Simulation summary

* Cd2Hg3SeTe4 (space group Imm2, No. 44): DFT (PBEsol) cell volume V 665.7 Å³, number of formula units Z 2, volume per atom 33.28 Å³
* As2MgNiO7 (space group P21/c, No. 14): r2SCAN+U volume of the unit cell (44 atoms) 530.2 Å³, volume per atom 12.05 Å³
* GaPSe2S2 (space group P222): r2SCAN meta-GGA volume of the conventional unit cell (12 atoms) 352.9 Å³
* LiVF6 (space group C2/m): r2SCAN meta-GGA (remark: doubtful: two programs disagree under PBEsol) volume of the unit cell 202.4 Å³, number of atoms in the cell 16
* C3TaV2 (space group P4/nmm, No. 129): PET-OMat-S (machine-learned potential) unit cell volume 118.9 Å³, number of formula units Z 2, volume per atom 9.906 Å³
* PtPdAgGa (space group Cmm2): r2SCAN meta-GGA unit cell volume (Z = 2) 122.3 Å³, volume per atom 15.29 Å³
* GdScSi (space group I4/mmm): r2SCAN meta-GGA unit cell volume (Z = 4) 278.4 Å³
* ordered Mg0.25Cd0.25Zn0.5Se0.75S0.25 (space group Cm, No. 8): r2SCAN+D3(BJ)-ATM unit-cell volume 381.8 Å³, number of atoms in the cell 16